{"formula": "monoclinic praseodymium titanate", "sg": "P21, monoclinic", "xc": "DFT-r2SCAN", "hydrostatic bulk modulus [GPa]": 149}
{"formula": "tetragonal Ag2TeF6", "sg": "P42/mnm, tetragonal", "case": "valence-band holes", "xc": "HSE06+SOC", "Seebeck coefficient at 600 K (doping 1e+18 per cm³) [μV/K]": 738, "Seebeck coefficient at 600 K (doping 1e+19 per cm³) [μV/K]": 540, "Seebeck coefficient at 600 K (doping 1e+20 per cm³) [μV/K]": 341, "Seebeck coefficient at 600 K (doping 1e+21 per cm³) [μV/K]": 141}
{"formula": "cubic BaSrIn2", "sg": "Fm-3m, cubic", "xc": "DFT-r2SCAN", "mean Bader basin volume (Ba) [Å³]": 30.3, "mean Bader basin volume (Sr) [Å³]": 22.9, "mean Bader basin volume (In) [Å³]": 45.7}
{"formula": "Sc2MgPd4Sn", "sg": "R-3m", "xc": "DFT-r2SCAN", "absorption of a small sphere in water (400 to 700 nm) [μm²/μm³]": 24, "absorption of a small sphere in water (700 to 1350 nm) [μm²/μm³]": 5.5}
{"formula": "Eu2GeS4", "sg": "P21", "xc": "r²SCAN and HSE06", "electronic permittivity": 5.13, "ionic permittivity": 6.03, "refractive index": 2.26, "birefringence": 0.042, "reflectance below the gap": 0.150, "electronic polarisability [Å³ per formula unit]": 23.8}
{"formula": "monoclinic Rb5Au4", "sg": "P21/c, monoclinic", "xc": "DFT-r2SCAN", "states at the Fermi level per eV per atom of its element (Au 5d)": 0.015}
{"formula": "triclinic Li2Ca4Si4O13", "sg": "P-1, triclinic", "xc": "DFT-r2SCAN", "energy above hull [meV/atom]": 4, "cohesive energy [eV/atom]": 6.06, "density [g/cm³]": 2.90}
{"formula": "triclinic niobium pentoxide", "sg": "P-1, triclinic", "case": "at 4 GPa", "xc": "r²SCAN+rVV10", "mean electron mass [m_e]": 1.05, "experiment": "Nb2O5 (α): electron mass 4 m_e (oxygen-deficient, n-type, Seebeck effect)"}
{"formula": "orthorhombic tin monoxide", "sg": "P212121, orthorhombic", "xc": "DFT-HSE06", "theoretical least direct gap [eV]": 1.25, "experiment": "SnO (P4/nmm): smallest direct gap 2.5 eV"}
{"formula": "monoclinic AcLu3O4Se2", "sg": "Cm, monoclinic", "xc": "DFT-r2SCAN", "hole mass (harmonic mean over directions) [m_e]": 0.789, "highest zone-centre vibration of the computed cell [cm⁻¹]": 528.6, "energy of mixing from Ac2O2Se and Lu2O2Se in the P-3m1 structure [meV/atom]": 70.35}
{"formula": "tetragonal Mg2SnSiN4", "sg": "I-4, tetragonal", "case": "-3% biaxial strain in the (001) plane", "xc": "DFT-r2SCAN", "static permittivity": 8.6}
{"formula": "Zr5FeZn4", "sg": "P4/mmm", "xc": "DFT-r2SCAN", "energy of formation [eV/atom]": -0.27}
{"formula": "trigonal BiScIrO6", "sg": "P-31c, trigonal", "xc": "DFT-r2SCAN", "rms displacement at 298 K (Bi, c) [Å]": 0.088, "rms displacement at 298 K (Bi, perpendicular to c) [Å]": 0.088, "rms displacement at 298 K (Sc, c) [Å]": 0.102, "rms displacement at 298 K (Sc, perpendicular to c) [Å]": 0.069, "rms displacement at 298 K (Ir, c) [Å]": 0.079, "rms displacement at 298 K (Ir, perpendicular to c) [Å]": 0.057}
{"formula": "Ti3Pt4Bi2Sb2", "sg": "I-42m", "case": "at 300 K", "xc": "DFT-r2SCAN", "lattice thermal conductivity [W/(m K)]": 9.7, "isotopically pure lattice thermal conductivity [W/(m K)]": 9.8, "lattice thermal conductivity in 100 nm grains [W/(m K)]": 4.2, "lattice thermal diffusivity [mm²/s]": 5.5, "isochoric heat capacity [MJ/(m³ K)]": 1.78, "heat capacity weighted anharmonic linewidth percent of frequency": 0.45}
{"formula": "cubic KYB12", "sg": "Fm-3m, cubic", "xc": "DFT-r2SCAN", "energy of formation [eV/atom]": -0.36}
{"formula": "rhombohedral CdSrICl3", "sg": "R3m, rhombohedral", "xc": "optB88-vdW", "lowest optical phonon at the zone centre (negative if imaginary) [cm⁻¹]": 25.08}